We ran hybrid DFT (HSE06) on RuNbZrC (P6_3mc) and found that its unit cell volume (8 atoms) is 115.1 Å³.

We ran DFT (r2SCAN) on Sn2Hf3Ga4O16 (C2/m) and found that its unit cell volume is 602.5 Å³ and its number of formula units Z is 2.